Computed values

lanthanum gallium oxide La4Ga6O15 in Ima2, orthorhombic, ion: Cu, by: interstitial, directions: 1 | r²SCAN (on a learned potential's structures, which DFT didn't relax again where its forces were small, with any size correction from that potential's own relaxations) | interstitial Cu migration barrier along the lowest-energy path: 1.368 eV